{"compound": "ordered AlAs₀.₈Sb₀.₂", "space_group": "No. 82", "system": "-1.6% [001] uniaxial strain", "method": "DFT-PBEsol", "wavenumber of the lowest-lying optical phonon at the Brillouin zone centre (negative if imaginary) [cm^-1]": 93.67, "orientation-averaged phonon thermal conductivity at 300 K [W/(m·K)]": 35.93, "lattice thermal conductivity perpendicular to the c axis at 300 K [W/(m·K)]": 36.78, "lattice thermal conductivity in the c direction at 300 K [W/(m·K)]": 34.24, "mean phonon thermal conductivity κph at 300 K, excluding phonon-isotope scattering [W/(m·K)]": 36.25}
{"compound": "In₃S₄", "space_group": "No. 65", "method": "DFT (LDA)", "wavenumber of the lowest-lying optical phonon at the Brillouin zone centre (negative if imaginary) [cm^-1]": 44.93}
{"compound": "In2Al5As4P3", "space_group": "R3m", "method": "DFT-PBEsol", "wavenumber of the lowest-lying optical phonon at the Brillouin zone centre (negative if imaginary) [cm^-1]": 32.94}
{"compound": "eta-AuSn₄", "space_group": "No. 68", "system": "+1.6% [100] uniaxial strain", "method": "DFT-HSE06", "wavenumber of the lowest-lying optical phonon at the Brillouin zone centre (negative if imaginary) [cm^-1]": 31.83}
{"compound": "ordered Sc₀.₅In₀.₅N", "space_group": "No. 31", "method": "DFT-PBEsol", "wavenumber of the lowest-lying optical phonon at the Brillouin zone centre (negative if imaginary) [cm^-1]": 97.36, "average high-frequency dielectric constant": 6.980, "orientation-averaged phonon thermal conductivity at 300 K [W/(m·K)]": 34.12, "mean phonon thermal conductivity κph at 300 K, excluding phonon-isotope scattering [W/(m·K)]": 34.23, "orientationally averaged refractive index in the long-wavelength limit": 2.642}
{"compound": "Na₂ThAs₂", "space_group": "No. 164", "system": "ε_biax = -1.2% in the (112̄0) plane", "method": "LC-ωPBE", "wavenumber of the lowest-lying optical phonon at the Brillouin zone centre (negative if imaginary) [cm^-1]": 106.1}
{"compound": "Cd₃PBrI₂", "space_group": "No. 6", "system": "-1.5% [010] uniaxial strain", "method": "DFT-r2SCAN", "wavenumber of the lowest-lying optical phonon at the Brillouin zone centre (negative if imaginary) [cm^-1]": 23.91, "average high-frequency dielectric constant": 4.828, "orientationally averaged refractive index in the long-wavelength limit": 2.197}
{"compound": "CdSn₂I₆", "space_group": "No. 12", "method": "rVV10", "wavenumber of the lowest-lying optical phonon at the Brillouin zone centre (negative if imaginary) [cm^-1]": 18.76}